First-principles data

Q: What does HSE06 give for BeCdSe2 (space group Pmn21)?
A: The lattice constant a is 3.920 Å, the lattice constant b is 8.083 Å, the lattice constant c is 5.615 Å, the density is 5.216 g/cm³ and the mean distance to the nearest neighbour is 2.324 Å.

Q: What does r²SCAN with spin–orbit coupling give for CuIn5S8 (space group C2)?
A: The valence spin splitting is 0.00 meV, the valence spin splitting coefficient α is 0.09 eV Å and the conduction spin splitting is 0.00 meV.

Task: estimate the r2SCAN result for CuZn5Ga (space group C2/c).
Answer: nearest neighbours (Cu–Zn) 2.48 Å, nearest neighbours (Zn–Zn) 2.53 Å and nearest neighbours (Ga–Ga) 2.64 Å

Task: estimate the r2SCAN result for Ag2MgSnS4 (space group P-42m).
Answer: rms displacement along one axis at 298 K (Ag) 0.191 Å, rms displacement along one axis at 298 K (Mg) 0.130 Å, rms displacement along one axis at 298 K (Sn) 0.110 Å and rms displacement along one axis at 298 K (S) 0.130 Å

Q: What does r²SCAN-L give for Ti4C2SnP (space group P-6m2)?
A: The energy of formation is -1.0 eV per atom.

Task: estimate the r²SCAN with spin–orbit coupling result for La2MnGa10 (space group I4/mmm).
Answer: orbital moments (spins along c, La) -0.002 μB

Q: What does r²SCAN+rVV10 give for BaSnS2 (space group P21/c)?
A: The electron mass (along b) is 0.35 m_e, the electron mass (at 13° from the normal to the ab plane) is 1.3 m_e and the electron mass (at 13° from a) is 1.8 m_e.

Q: What does r²SCAN+rVV10 with HSE06 band edges give for Pmc21 InGaN2 (110) [wurtzite (10-10)]/P42/mmc PtS (101)?
A: The valence offset (film less substrate) is -0.62 eV and the conduction offset (film less substrate) is -0.59 eV.